Calculated properties

Within DFT (r2SCAN), TmCuSb2 (#129) is found to have a mean Bader basin volume V_Bader of Tm of 16.3 Å³, a mean Bader basin volume V_Bader of Cu of 14.9 Å³ and a mean Bader basin volume V_Bader of Sb of 28.8 Å³.
LiCoPdO4 (#74) was studied in r2SCAN+U shifted to the HSE06 gap, where its refractive index n along [100] at λ = 589 nm equals 2.61, its refractive index along the b axis at 589 nm equals 2.75 and its RI at 589 nm (along c) equals 2.76.
The (10-10) surface of Sr3Co(CN)3 (#176) (spin-paired calculation) was studied in DFT (r2SCAN), where its surface ionization energy equals 2.5 eV.
Within DFT (r2SCAN), CoSi2(001)/Si(001) interface containing a half-occupied Co plane, with Y substituted for Co (0.84×10¹⁴ atoms/cm²) (remark: another sort of site lies lower; an idealized interface; this method failed its lab check) is found to have a ΔφBn, doped minus clean interface of -0.31 eV.
Within r2SCAN with spin–orbit coupling, electrons in GaAl4Sb5 (Imm2) is found to have a thermopower at 300 K for a doping level of 1e+18 cm⁻³ of -452 uV/K, a thermopower at 300 K for a doping level of 1e+19 cm⁻³ of -267 uV/K, a thermopower at 300 K for a doping level of 1e+20 cm⁻³ of -123 uV/K and a thermopower at 300 K for a doping level of 1e+21 cm⁻³ of -49 uV/K.
Within DFT (r2SCAN), CaBiRh2O6 (#146) is found to have a modulus of rigidity (G) of 63.4 GPa, an elastic modulus of 167 GPa, a lateral contraction ratio ν of 0.32, a mass density of 7.69 g/cm³, a bulk modulus of elasticity of 139 GPa and an elastic anisotropy index Aᵁ of 1.2.
Within r2SCAN+rVV10, K8H3Br4Cl (R-3m) is found to have a K–H nearest-neighbor distance of 2.98 Å, a K–Cl nearest-neighbor distance of 3.07 Å and a K–Br nearest-neighbor distance of 3.17 Å.
V_{O} in K4Er3ScO8 (#166) (18h position, fractional coordinates 0.16, 0.84, 0.56) was studied in DD-RSH-CAM (remark: further charges may be stable; 4f levels left out), where its double donor level (2+/1+) above Ev equals 3.84 eV, its double donor level (2+/1+) below Ec equals 3.47 eV, its donor level (1+/0) above Ev equals 5.38 eV and its donor level (1+/0) below Ec equals 1.93 eV.
Within r2SCAN+U, CuMg2Ta2O8 (#15) is found to have a site-averaged Cu spin moment (incl. induced contributions) of 1 μ_B.
Within r2SCAN+U, MnP4O12 (#4) is found to have a Mn 3d orbital occupancy per atom of 4.7, a VBM-referenced center of mass of the occupied Mn 3d partial DOS of -4.77 eV, a P 3p orbital occupancy per atom of 1.1, a VBM-referenced center of mass of the occupied P 3p partial DOS of -6.13 eV, an O 2p orbital occupancy per atom of 4.9 and a VBM-referenced center of mass of the occupied O 2p partial DOS of -3.52 eV.
Within r2SCAN+rVV10, YIn2AlS6 (#15) is found to have a formation enthalpy of -1.2 eV/atom.
Within DFT (r2SCAN), ScVB3 (#63) (remark: metallic, and in good metals electrons carry most of the heat) is found to have a B/G ratio of 1.09, a longitudinal elastic wave velocity (vl) of 10.6 km/s, a transverse sound velocity of 6.82 km/s, a Debye velocity of 7.49 km/s, a TD of 1051 K and a theoretical minimum κL of 3.0 W/m·K.
Within r2SCAN with HSE06 band edges, diamond(100) covered by TiH2 (remark: this method failed its lab check) is found to have an Ec − EF at the interface of 3.61 eV and an EF − Ev at the interface of 1.68 eV.
Within r2SCAN+rVV10, Ba2BiAt (#166) is found to have a mean net atomic charge of Ba from Bader analysis of 1.32 e, a mean net atomic charge of Bi from Bader analysis of -1.82 e and a mean net atomic charge of At from Bader analysis of -0.83 e.
Within r2SCAN+U+rVV10, CuFeIBr3 (#1) is found to have an energy above hull (E_hull) of 91 meV per atom, a mass density of 4.52 g/cm³ and a SOC-corrected formation energy of -0.471 eV/atom.
Y4Ag3Zn (#123) was studied in WC, where its calculated Eg equals 0.0 eV.